Calculated properties

Ni2P [Fm-3m], wavelength: 633, thickness: 10 / PBEsol / minimum plasma frequency over polarization directions: 6.72 eV / principal plasma energy ratio ħω_p,mid/ħω_p,max: 1 / reflectance at 633 nm: 47 % / −ε_1/ε_2 at 633 nm: 0.30 / L*: 71 / colour coordinate a*: 1
LiBaBi [P63/mmc] / PBEsol (remark: doubtful) / direction-averaged optical dielectric constant: 13.09 / orientationally averaged refractive index in the long-wavelength limit: 3.618
Cs2PtTe2 [Immm] / r2SCAN, of the electrons alone, at long wavelengths / Δn: 0.940 / refractive index (RI): 2.492
delafossite CuScO2 [R-3m] / PET-OMat-S (machine-learned potential) / arithmetic mean of the Voigt and Reuss shear moduli: 46.07 GPa / Hill-averaged Young's modulus: 124.3 GPa / single-crystal elastic constant C11: 203.7 GPa / single-crystal elastic constant C12: 67.62 GPa / single-crystal elastic constant C13: 94.19 GPa / single-crystal elastic constant C33: 370.4 GPa
CsHfF5 [Pnma] / r2SCAN, of the electrons alone, at long wavelengths / refractive index (RI): 1.450 / Δn: 0.009
LiCuTa2O6 [R3] / r2SCAN / V/N: 10.8 Å³ per atom
KBaSb2O6 [Fm-3m] / phonons alone in PBEsol, at 300 K / electron mean free path at 300 K: 7.8 nm
Ge2VO6 [P42/mnm] / r2SCAN+U / E_form: -2.10 eV/atom